Computed values

| compound | space group | theory | remark | result |
|---|---|---|---|---|
| rhombohedral Sb2Se3 | - | HSE06 + spin-orbit coupling | - | undoped a-axis Seebeck coefficient at 300 K -136 μV K⁻¹; undoped a-axis Seebeck coefficient at 600 K -74 μV K⁻¹; thermopower S (undoped, c direction, 300 K) 80 μV K⁻¹; thermopower S (undoped, c direction, 600 K) 110 μV K⁻¹; thermopower S (undoped, c direction, 900 K) 172 μV K⁻¹ |
| Ca3Al2Ge2 | Immm, orthorhombic | HSE06 + spin-orbit coupling | - | undoped Seebeck coefficient at 600 K -2 μV K⁻¹; undoped Seebeck coefficient at 900 K -3 μV K⁻¹ |
| Hf2TiPd4As4 | Pm, monoclinic | r²SCAN + spin-orbit coupling | The undoped crystal's own electrons and holes change the coefficient by 10 μV/K or more up to 10²⁰ per cm³ at 300 K, up to 10²¹ at 600 K and up to 10²¹ at 900 K, and the second set's often at heavier doping and lower temperature too. Those values hang on the overlap, and on giving electrons and holes the same relaxation time. r2SCAN can close a real gap. HSE06 gives these bands no gap | thermoelectric power of the undoped crystal along its lowest-resistivity direction at 300 K 3 μV K⁻¹; thermoelectric power of the undoped crystal along its lowest-resistivity direction at 600 K 31 μV K⁻¹; thermoelectric power of the undoped crystal along its lowest-resistivity direction at 900 K 47 μV K⁻¹; intrinsic Seebeck coefficient along the second most conductive axis at 300 K 10 μV K⁻¹; intrinsic Seebeck coefficient along the second most conductive axis at 600 K 17 μV K⁻¹; intrinsic Seebeck coefficient along the second most conductive axis at 900 K 23 μV K⁻¹ |
| Ga8As7P | F-43m, cubic | HSE06 + spin-orbit coupling | - | undoped Seebeck coefficient at 900 K -457 μV K⁻¹ |
| HgCdSeS | R3m, rhombohedral | HSE06 + spin-orbit coupling | - | undoped a-axis Seebeck coefficient at 300 K -553 μV K⁻¹; undoped a-axis Seebeck coefficient at 600 K -325 μV K⁻¹; undoped a-axis Seebeck coefficient at 900 K -223 μV K⁻¹; thermopower S (undoped, c direction, 300 K) -978 μV K⁻¹; thermopower S (undoped, c direction, 600 K) -515 μV K⁻¹; thermopower S (undoped, c direction, 900 K) -359 μV K⁻¹ |
| CaZnAs | C2/m, monoclinic | r²SCAN + spin-orbit coupling | The undoped crystal's own electrons and holes change the coefficient by 10 μV/K or more up to 10¹⁸ per cm³ at 600 K and up to 10¹⁹ at 900 K, and the second set's often at heavier doping and lower temperature too. Those values hang on the gap, and on giving electrons and holes the same relaxation time. r2SCAN usually makes a gap too narrow. HSE06 gives these bands a gap of 0.77 eV | thermoelectric power of the undoped crystal along its lowest-resistivity direction at 300 K 45 μV K⁻¹; thermoelectric power of the undoped crystal along its lowest-resistivity direction at 600 K 65 μV K⁻¹; thermoelectric power of the undoped crystal along its lowest-resistivity direction at 900 K 85 μV K⁻¹; intrinsic Seebeck coefficient along the second most conductive axis at 300 K -572 μV K⁻¹; intrinsic Seebeck coefficient along the second most conductive axis at 600 K -204 μV K⁻¹; intrinsic Seebeck coefficient along the second most conductive axis at 900 K -71 μV K⁻¹ |
| Sn5TeS4 | C2/m | r²SCAN + spin-orbit coupling | The undoped crystal's own electrons and holes change the coefficient by 10 μV/K or more up to 10¹⁹ per cm³ at 300 K, up to 10¹⁹ at 600 K and up to 10²⁰ at 900 K, and the second set's often at heavier doping and lower temperature too. Those values hang on the gap, and on giving electrons and holes the same relaxation time. r2SCAN can close a real gap. HSE06 gives these bands no gap | thermoelectric power of the undoped crystal along its lowest-resistivity direction at 300 K -16 μV K⁻¹; intrinsic Seebeck coefficient along the second most conductive axis at 600 K 28 μV K⁻¹; intrinsic Seebeck coefficient along the second most conductive axis at 900 K 32 μV K⁻¹ |
| Ba4Bi3SbO12 | C2/m, monoclinic | r²SCAN + spin-orbit coupling | The undoped crystal's own electrons and holes change the coefficient by 10 μV/K or more up to 10¹⁸ per cm³ at 900 K, and the second set's often at heavier doping and lower temperature too. Those values hang on the gap, and on giving electrons and holes the same relaxation time. r2SCAN usually makes a gap too narrow. HSE06 gives these bands a gap of 1.33 eV | undoped Seebeck coefficient at 600 K -80 μV K⁻¹; undoped Seebeck coefficient at 900 K -1 μV K⁻¹ |
| Bi3In3S8 | R-3m, rhombohedral | r²SCAN + spin-orbit coupling | The undoped crystal's own electrons and holes change the coefficient by 10 μV/K or more up to 10²¹ per cm³ at 300 K, up to 10²¹ at 600 K and up to 10²¹ at 900 K, and the second set's often at heavier doping and lower temperature too. Those values, of which some even have their sign reversed, hang on the overlap, and on giving electrons and holes the same relaxation time. r2SCAN can close a real gap. HSE06 gives these bands no gap | undoped a-axis Seebeck coefficient at 300 K -3 μV K⁻¹; undoped a-axis Seebeck coefficient at 600 K -5 μV K⁻¹; undoped a-axis Seebeck coefficient at 900 K -6 μV K⁻¹; thermopower S (undoped, c direction, 300 K) -1 μV K⁻¹; thermopower S (undoped, c direction, 600 K) -3 μV K⁻¹; thermopower S (undoped, c direction, 900 K) -5 μV K⁻¹ |
| CuAlTeSe | Cc, monoclinic | r²SCAN + spin-orbit coupling | - | undoped Seebeck coefficient at 900 K -587 μV K⁻¹ |
| La4N2Te2Se | C2/m, monoclinic | r²SCAN + spin-orbit coupling | The undoped crystal's own electrons and holes change the coefficient by 10 μV/K or more up to 10¹⁸ per cm³ at 900 K, and the second set's often at heavier doping and lower temperature too. Those values hang on the gap, and on giving electrons and holes the same relaxation time. r2SCAN usually makes a gap too narrow. HSE06 gives these bands a gap of 1.21 eV | thermoelectric power of the undoped crystal along its lowest-resistivity direction at 600 K -690 μV K⁻¹; thermoelectric power of the undoped crystal along its lowest-resistivity direction at 900 K -440 μV K⁻¹; intrinsic Seebeck coefficient along the second most conductive axis at 600 K 837 μV K⁻¹; intrinsic Seebeck coefficient along the second most conductive axis at 900 K 604 μV K⁻¹; undoped Seebeck coefficient along the third-best conducting direction at 600 K 430 μV K⁻¹; undoped Seebeck coefficient along the third-best conducting direction at 900 K 350 μV K⁻¹ |
| Cu2HgGeSe2S2 | Fmm2, orthorhombic | r²SCAN + spin-orbit coupling | The undoped crystal's own electrons and holes change the coefficient by 10 μV/K or more up to 10¹⁸ per cm³ at 300 K, up to 10¹⁹ at 600 K and up to 10²⁰ at 900 K, and the second set's often at heavier doping and lower temperature too. Those values, of which some even have their sign reversed, hang on the gap, and on giving electrons and holes the same relaxation time. r2SCAN usually makes a gap too narrow. HSE06 gives these bands a gap of 0.81 eV | thermopower S (undoped, c direction, 300 K) -258 μV K⁻¹; thermopower S (undoped, c direction, 600 K) -126 μV K⁻¹; thermopower S (undoped, c direction, 900 K) -99 μV K⁻¹ |
| ZrSe5 | Cmcm, orthorhombic | HSE06 + spin-orbit coupling | - | undoped Seebeck coefficient at 300 K -15 μV K⁻¹; undoped Seebeck coefficient at 600 K -14 μV K⁻¹; undoped Seebeck coefficient at 900 K -22 μV K⁻¹ |
| AlSiTe | R-3m | HSE06 + spin-orbit coupling | - | undoped Seebeck coefficient at 900 K 135 μV K⁻¹ |
| Rb6AlSb3 | P21/m | r²SCAN + spin-orbit coupling | The undoped crystal's own electrons and holes change the coefficient by 10 μV/K or more up to 10¹⁸ per cm³ at 600 K and up to 10¹⁹ at 900 K, and the second set's often at heavier doping and lower temperature too. Those values, of which some even have their sign reversed, hang on the gap, and on giving electrons and holes the same relaxation time. r2SCAN usually makes a gap too narrow. HSE06 gives these bands a gap of 0.89 eV | thermoelectric power of the undoped crystal along its lowest-resistivity direction at 600 K -600 μV K⁻¹; thermoelectric power of the undoped crystal along its lowest-resistivity direction at 900 K -454 μV K⁻¹; intrinsic Seebeck coefficient along the second most conductive axis at 600 K -528 μV K⁻¹; intrinsic Seebeck coefficient along the second most conductive axis at 900 K -395 μV K⁻¹; undoped Seebeck coefficient along the third-best conducting direction at 600 K -393 μV K⁻¹; undoped Seebeck coefficient along the third-best conducting direction at 900 K -280 μV K⁻¹ |
| Ca3PbH2 | Cmcm, orthorhombic | HSE06 + spin-orbit coupling | - | thermopower S (undoped, c direction, 300 K) -370 μV K⁻¹; thermopower S (undoped, c direction, 600 K) -259 μV K⁻¹; thermopower S (undoped, c direction, 900 K) -223 μV K⁻¹ |
| Tb2O2Te | I4/mmm, tetragonal | r²SCAN + spin-orbit coupling | - | undoped a-axis Seebeck coefficient at 900 K 525 μV K⁻¹; thermopower S (undoped, c direction, 900 K) 911 μV K⁻¹ |
| Cs2AgBiCl6 double perovskite | - | r²SCAN + spin-orbit coupling | - | undoped Seebeck coefficient at 900 K 440 μV K⁻¹ |
| ThReB4 | Cmmm, orthorhombic | HSE06 + spin-orbit coupling | - | thermopower S (undoped, c direction, 300 K) -5 μV K⁻¹; thermopower S (undoped, c direction, 600 K) -10 μV K⁻¹; thermopower S (undoped, c direction, 900 K) -15 μV K⁻¹ |
| Ba2SiN2 | Cmce, orthorhombic | r²SCAN + spin-orbit coupling | The undoped crystal's own electrons and holes change the coefficient by 10 μV/K or more up to 10²⁰ per cm³ at 300 K, up to 10²⁰ at 600 K and up to 10²¹ at 900 K, and the second set's often at heavier doping and lower temperature too. Those values, of which some even have their sign reversed, hang on the overlap, and on giving electrons and holes the same relaxation time. r2SCAN can close a real gap | undoped a-axis Seebeck coefficient at 300 K 5 μV K⁻¹; undoped a-axis Seebeck coefficient at 600 K -5 μV K⁻¹; undoped a-axis Seebeck coefficient at 900 K -12 μV K⁻¹; undoped b-axis Seebeck coefficient at 300 K -48 μV K⁻¹; undoped b-axis Seebeck coefficient at 600 K -23 μV K⁻¹; undoped b-axis Seebeck coefficient at 900 K -7 μV K⁻¹ |
| AgHg2InTe4 | I-42m, tetragonal | HSE06 + spin-orbit coupling | - | undoped Seebeck coefficient at 300 K -338 μV K⁻¹; undoped Seebeck coefficient at 600 K -170 μV K⁻¹; undoped Seebeck coefficient at 900 K -119 μV K⁻¹ |
| Al2Te5 | C2/m, monoclinic | r²SCAN + spin-orbit coupling | The undoped crystal's own electrons and holes change the coefficient by 10 μV/K or more up to 10¹⁸ per cm³ at 900 K, and the second set's often at heavier doping and lower temperature too. Those values hang on the gap, and on giving electrons and holes the same relaxation time. r2SCAN usually makes a gap too narrow. HSE06 gives these bands a gap of 1.38 eV | undoped Seebeck coefficient at 600 K -166 μV K⁻¹; undoped Seebeck coefficient at 900 K -148 μV K⁻¹ |
| MgCuP | Pnma, orthorhombic | HSE06 + spin-orbit coupling | - | undoped Seebeck coefficient at 300 K -32 μV K⁻¹; undoped Seebeck coefficient at 600 K -33 μV K⁻¹; undoped Seebeck coefficient at 900 K -30 μV K⁻¹ |
| Cd3Te2Se | Cc | HSE06 + spin-orbit coupling | - | thermoelectric power of the undoped crystal along its lowest-resistivity direction at 900 K -456 μV K⁻¹; intrinsic Seebeck coefficient along the second most conductive axis at 900 K -501 μV K⁻¹; undoped Seebeck coefficient along the third-best conducting direction at 900 K -507 μV K⁻¹ |